We ran r²SCAN+rVV10 on CsMnSe2 (space group No. 15) and found that its mean Bader charge (Cs) is 0.80 e, its mean Bader charge (Mn) is 1.04 e and its mean Bader charge (Se) is -0.92 e. We ran r²SCAN on Y3In2Al (space group No. 65) and found that its unscreened plasma energy of free electrons is 3.64 eV, its least unscreened plasma energy over polarisations is 3.40 eV, its lowest plasmon is 12.74 eV, its plasmonic quality −ε1/ε2 at 633 nm is 0.14, its sunlight absorbed by an opaque piece is 40 % and its daylight through a 10 nm film is 18 %. When AgSb3 (space group No. 166) is calculated with r²SCAN+rVV10, the shear modulus is 26.3 GPa, the Young's modulus is 70.0 GPa, the Poisson ratio is 0.33, the density is 7.59 g/cm³, the hydrostatic bulk modulus is 69.9 GPa and the universal anisotropy index is 4.2. When SrPd4Sb2 (space group P42/mnm) is calculated with r²SCAN, the bulk modulus is 107 GPa. When IrSe2F (space group No. 160) (absolute temperature 300 K) is calculated with r²SCAN+rVV10, the cubic forces at classical thermal displacements percent of harmonic is 15, the four phonon percent of heat carrying phonons scattering is 25 and the tunnelling percent of conductivity is 1. We ran r²SCAN with HSE06 band edges on the N(O) defect in orthorhombic CaSnO3 (Wyckoff position 8d at (0.2, 0.55, 0.7)) and found that its transition level above valence band (0/-1) is 2.62 eV and its transition level below conduction band (0/-1) is 1.57 eV. We ran PET-OMat-S (machine-learned potential) on 2H-YCuO2 (space group P63/mmc) (+3.6% shear strain between [11-20] and [1-100]) and found that its energy relative to the unstrained cell is 4.274 meV/atom and its shear stress is 2.323 GPa. When CsBa2SnS4Cl (space group No. 140) (absolute temperature 600 K) is calculated with r²SCAN+rVV10, the lattice thermal conductivity is 0.65 W/(m K), the isotopically pure lattice thermal conductivity is 0.66 W/(m K), the lattice thermal conductivity in 100 nm grains is 0.58 W/(m K), the lattice thermal diffusivity is 0.48 mm²/s, the isochoric heat capacity is 1.36 MJ/(m³ K) and the heat capacity weighted anharmonic linewidth percent of frequency is 7.5. When MgPdGa6 (space group No. 12) is calculated with r²SCAN, the calculated band gap is 0.0 eV. When LaCuSb2 (space group No. 129) is calculated with linear response in r²SCAN, the electron-phonon coupling λ in r2SCAN is 0.58. We ran r²SCAN on Ti4Ni3Pd2 (space group C2/m) and found that its mean Bader basin volume (Ti) is 10.3 Å³, its mean Bader basin volume (Ni) is 15.0 Å³ and its mean Bader basin volume (Pd) is 19.2 Å³. When AgInS2 (space group R3m) is calculated with r²SCAN, the hole mass (in the ab plane) is 0.77 m_e and the hole mass (along c) is 0.94 m_e. When Ar (space group No. 223) is calculated with RS-DDH, the calculated band gap is 13.9 eV. Measurements on Ar (solid, Fm-3m) find a band gap of 14.16 eV (4.2 K, exciton absorption series limit). We ran r²SCAN+U on CrP2O7 (space group No. 4) and found that its elastic constant (C44) is 84.2 GPa, its elastic constant (C55) is 34.1 GPa, its elastic constant (C66) is 64.0 GPa, its elastic constant (C15) is -20.7 GPa, its elastic constant (C25) is -29.6 GPa and its elastic constant (C35) is -15.3 GPa. We ran HSE on Sr3WN4 (space group No. 15) and found that its calculated least direct gap is 3.05 eV, its calculated band gap with spin-orbit coupling is 3.05 eV and its calculated least direct gap with spin-orbit coupling is 3.05 eV. We ran r²SCAN on Ba3Y2O5F2 (space group No. 139) (remark: has imaginary modes) and found that its most imaginary phonon frequency is -113 cm-1, its highest phonon frequency is 702 cm-1 and its highest longitudinal phonon frequency at gamma is 695 cm-1. We ran HSE on Tl2PbO4 (space group No. 227) and found that its calculated least direct gap is 2.29 eV, its calculated band gap with spin-orbit coupling is 2.09 eV and its calculated least direct gap with spin-orbit coupling is 2.21 eV. We ran r²SCAN+SOC on InSe3 (space group No. 1) (remark: The undoped crystal's own electrons and holes change the coefficient by 10 μV/K or more up to 10¹⁹ per cm³ at 900 K, and the second set's often at heavier doping and lower temperature too. Those values, of which some even have their sign reversed, hang on the gap, and on giving electrons and holes the same relaxation time. r2SCAN usually makes a gap too narrow. HSE06 gives these bands a gap of 1.40 eV) and found that its undoped carriers of each sign (600 K) is 2.5e+16 per cm³ and its undoped carriers of each sign (900 K) is 8.6e+17 per cm³. We ran r²SCAN+rVV10 and r²SCAN on BaY2Te4 (space group No. 62) and found that its electron Frohlich coupling is 1.19, its electron polaron binding is 26 meV, its electron polaron mass is 0.56 m_e, its hole Frohlich coupling is 1.37, its hole polaron binding is 30 meV and its hole polaron mass is 0.75 m_e. When δ-FeAl3Si2 (space group No. 60) is calculated with r²SCAN, the rms displacement along one axis at 298 K (Fe) is 0.056 Å, the rms displacement along one axis at 298 K (Al) is 0.081 Å and the rms displacement along one axis at 298 K (Si) is 0.077 Å. When hole-type charge carriers in CaAuAs (space group No. 194) is calculated with r²SCAN+SOC (remark: The undoped crystal's own electrons and holes change the coefficient by 10 μV/K or more up to 10²⁰ per cm³ at 300 K, up to 10²⁰ at 600 K and up to 10²⁰ at 900 K, and the second set's often at heavier doping and lower temperature too. Those values hang on the overlap, and on giving electrons and holes the same relaxation time. r2SCAN can close a real gap), the Seebeck coefficient at 300 K (doping 1e+18 per cm³) is 29 μV/K, the Seebeck coefficient at 300 K (doping 1e+19 per cm³) is 30 μV/K, the Seebeck coefficient at 300 K (doping 1e+20 per cm³) is 21 μV/K and the Seebeck coefficient at 300 K (doping 1e+21 per cm³) is 14 μV/K. When AgZn5Al2 (space group Pbam) is calculated with r²SCAN, the nearest neighbours (Zn–Al) is 2.67 Å, the nearest neighbours (Ag–Zn) is 2.71 Å and the nearest neighbours (Zn–Zn) is 2.71 Å. We ran r²SCAN on LaIrP (space group No. 109) and found that its mean phonon frequency (La) is 102 cm-1, its mean phonon frequency (Ir) is 91 cm-1 and its mean phonon frequency (P) is 264 cm-1. When P-3m1 SrMg2Sb2(0001) on F-43m InSb(111)A is calculated with r²SCAN+rVV10, the work of separation is 0.866 J/m², the shortest distance across is 2.88 Å and the interface dipole is -0.379 eV. We ran r²SCAN+SOC on holes in K2B6H6 (space group Fm-3m) (remark: The holes are so heavy that they may hop rather than move in bands, which the calculation assumes) and found that its Seebeck coefficient at 300 K (doping 1e+18 per cm³) is 814 μV/K, its Seebeck coefficient at 300 K (doping 1e+19 per cm³) is 615 μV/K, its Seebeck coefficient at 300 K (doping 1e+20 per cm³) is 417 μV/K and its Seebeck coefficient at 300 K (doping 1e+21 per cm³) is 219 μV/K. When Mg2ScNb3N6 (space group No. 12) is calculated with r²SCAN, the absorption of a small sphere in water (400 to 700 nm) is 22 μm²/μm³ and the absorption of a small sphere in water (700 to 1350 nm) is 8.6 μm²/μm³. We ran r²SCAN on FeB2 (space group No. 59) and found that its plasma frequency is 2.19 eV, its rms Fermi velocity is 2.81 ×10⁵ m/s, its resistivity times mean free path is 30.9 ×10⁻¹⁶ Ω m², its lowest plasma frequency is 1.76 eV, its highest plasma frequency is 2.61 eV and its resistivity times mean free path along best axis is 22.1 ×10⁻¹⁶ Ω m². When Ca4PtBi (space group No. 15) is calculated with r²SCAN, the mean Bader basin volume (Ca) is 19.2 Å³, the mean Bader basin volume (Pt) is 50.1 Å³ and the mean Bader basin volume (Bi) is 64.2 Å³. We ran DD-RSH-CAM on the Dy(Na) defect in moskvinite KNa2YSi6O15 (remark: further charges may be stable; 4f levels left out) and found that its transition level above valence band (+2/+1) is 7.70 eV, its transition level below conduction band (+2/+1) is 1.89 eV, its transition level above valence band (+1/0) is 7.96 eV and its transition level below conduction band (+1/0) is 1.63 eV. When Rb2LiDyBr6 (space group Fm-3m) is calculated with r²SCAN+rVV10, the electron density of states mass is 3.5 m_e, the effective density of conduction states at 300 K is 1.6e+20 per cm³, the distance to the next conduction band is 0.00 eV, the hole mass is 1.5 m_e, the hole density of states mass is 6.3 m_e and the effective density of valence states at 300 K is 3.9e+20 per cm³. We ran r²SCAN+rVV10 on the Sn(101) (I41/amd)/PtAl(111) (P213) interface and found that its work of separation is 2.46 J/m² and its shortest distance across is 2.63 Å. We ran r²SCAN+rVV10 on a random alloy of Mo0.65Ru0.35S2 (space group R3m) and found that its formation energy is -0.7 eV/atom.